Simulation summary

According to the learned potential PET-OMATPES, at its own relaxed structure and not DFT's, Co₂WN₂ in P6₃/mmc has a volume in a learned potential, at its own relaxed structure of 10.23 Å³ per atom, a formation energy in a learned potential, at its own relaxed structures of -0.157 eV per atom and an energy above rivals in a learned potential, at its own relaxed structures of 94 meV per atom.